compound  space group  case  theory  remark  result  observed
α-BeO  -  shear strain of +6.75% between the [1-100] and [11-20] directions  PBEsol+D3(BJ)  -  frequency of the lowest Γ-point optical mode (negative values denote imaginary frequencies) 314.7 cm^-1; average ε_∞ 3.134; long-wavelength index of refraction (isotropic average) 1.770  unstrained BeO (P63mc): refractive index 1.724 (at 589 nm); unstrained BeO (wurtzite, P63mc): electronic permittivity 2.95
Ga2S2Te  Cc, no. 9  +1.5% uniaxial strain parallel to [100]  HSE  -  frequency of the lowest Γ-point optical mode (negative values denote imaginary frequencies) 55.28 cm^-1  -
Nb5Mo  P4/mmm, no. 123  -  GGA-PBEsol  -  frequency of the lowest Γ-point optical mode (negative values denote imaginary frequencies) 57.08 cm^-1  -
Sr2Pt3Ge  R-3m, no. 166  -  MACE-MPA-0 (machine-learned potential)  -  frequency of the lowest Γ-point optical mode (negative values denote imaginary frequencies) 47.12 cm^-1  -
ordered Sn0.25Ge0.75Pb2  P3m1, no. 156  -  PET-MAD-S 1.6 (machine-learned potential)  -  frequency of the lowest Γ-point optical mode (negative values denote imaginary frequencies) 12.63 cm^-1  -
Nb4C2SeSTe2  Cm  +0.5% biaxial strain in the (100) plane  rVV10  -  frequency of the lowest Γ-point optical mode (negative values denote imaginary frequencies) 88.03 cm^-1  -
Mg2Cd2HgTe5  R3m  -1.2% biaxial strain in the (0001) plane  GGA-PBEsol  -  frequency of the lowest Γ-point optical mode (negative values denote imaginary frequencies) 17.36 cm^-1  -
SrCa3O4  Pm-3m  +3% biaxial strain in the (001) plane, other dimensions held  PBEsol+D3(BJ)  -  frequency of the lowest Γ-point optical mode (negative values denote imaginary frequencies) 131.7 cm^-1; average ε_∞ 3.856; long-wavelength index of refraction (isotropic average) 1.964; birefringence Δn (n_e − n_o) 0.006  -
NiCuAg3  Cm, no. 8  -  r²SCAN  -  frequency of the lowest Γ-point optical mode (negative values denote imaginary frequencies) 98.16 cm^-1  -
ZnTi2Mo  P4/mmm  -  PET-OMat-S (machine-learned potential)  -  frequency of the lowest Γ-point optical mode (negative values denote imaginary frequencies) 136.0 cm^-1  -
YTaSb  P4/nmm, no. 129  -  GGA-PBEsol  -  frequency of the lowest Γ-point optical mode (negative values denote imaginary frequencies) 90.52 cm^-1; phonon-induced electrical resistivity parallel to the basal plane at room temperature 16.35 μΩ·cm; phonon resistivity ρ_ph parallel to c at room temperature 32.43 μΩ·cm; λ 0.215; electron mean free path at room temperature 10.26 nm  -
inverse perovskite Ti3InN  -  +4.5% uniaxial strain parallel to [001]  DFT-LDA  -  frequency of the lowest Γ-point optical mode (negative values denote imaginary frequencies) 164.9 cm^-1  -
tetragonal CHN  -  under 2 GPa  HSE06+D3  -  frequency of the lowest Γ-point optical mode (negative values denote imaginary frequencies) 250.2 cm^-1  -
Na2Pb2Se3  C2/m, no. 12  -  GGA-PBEsol  -  frequency of the lowest Γ-point optical mode (negative values denote imaginary frequencies) 47.34 cm^-1; average ε_∞ 7.800; long-wavelength index of refraction (isotropic average) 2.793  -
WMo2Cr  F-43m, no. 216  (001) biaxial strain, ε_∥ = -2.25%, ε_⊥ = 0  DFT-LDA  -  frequency of the lowest Γ-point optical mode (negative values denote imaginary frequencies) 194.6 cm^-1  -
B1 NbC  -  +2.25% uniaxial strain parallel to [111]  r²SCAN  -  frequency of the lowest Γ-point optical mode (negative values denote imaginary frequencies) 493.6 cm^-1  -
GeSi6C7  I-4m2, no. 119  -  PET-OMAD-S (machine-learned potential)  -  frequency of the lowest Γ-point optical mode (negative values denote imaginary frequencies) 143.3 cm^-1; lattice thermal conductivity (κ_xx + κ_yy + κ_zz)/3 at room temperature 214.3 W m-1 K-1; 300 K lattice thermal conductivity (LTC) transverse to the c axis 267.6 W m-1 K-1; orientation-averaged phonon thermal conductivity at room temperature for isotopically pure material 269.7 W m-1 K-1  -
CdPtSn  F-43m, no. 216  -  DFT-LDA  -  frequency of the lowest Γ-point optical mode (negative values denote imaginary frequencies) 139.7 cm^-1  -
Ba2HgAuAs2  P-6m2, no. 187  -  GGA-PBEsol  -  frequency of the lowest Γ-point optical mode (negative values denote imaginary frequencies) -43.49 cm^-1  -
GaAl3P2As2  Amm2, no. 38  -  r²SCAN  -  frequency of the lowest Γ-point optical mode (negative values denote imaginary frequencies) 81.69 cm^-1; lattice thermal conductivity (κ_xx + κ_yy + κ_zz)/3 at room temperature 43.87 W m-1 K-1; orientation-averaged phonon thermal conductivity at room temperature for isotopically pure material 44.62 W m-1 K-1  -
NbRuGe  P-6m2, no. 187  -  PET-MAD-S 1.6 (machine-learned potential)  -  frequency of the lowest Γ-point optical mode (negative values denote imaginary frequencies) 77.60 cm^-1  -
Mo3N2  R-3c, no. 167  -  GGA-PBEsol  -  frequency of the lowest Γ-point optical mode (negative values denote imaginary frequencies) 142.2 cm^-1; phonon-induced electrical resistivity parallel to the basal plane at room temperature 32.26 μΩ·cm; phonon resistivity ρ_ph parallel to c at room temperature 54.44 μΩ·cm; λ 0.674; electron mean free path at room temperature 3.206 nm  -
Ga4B3P7  R3m, no. 160  -  PET-OMAD-S (machine-learned potential)  -  frequency of the lowest Γ-point optical mode (negative values denote imaginary frequencies) 51.90 cm^-1; lattice thermal conductivity (κ_xx + κ_yy + κ_zz)/3 at room temperature 31.90 W m-1 K-1; 300 K lattice thermal conductivity (LTC) transverse to the c axis 35.58 W m-1 K-1; lattice thermal conductivity parallel to c (300 K) 24.54 W m-1 K-1; orientation-averaged phonon thermal conductivity at room temperature for isotopically pure material 33.60 W m-1 K-1  -
Y2ZnFe3  R-3m  -  HSE  doubtful  frequency of the lowest Γ-point optical mode (negative values denote imaginary frequencies) 104.7 cm^-1  -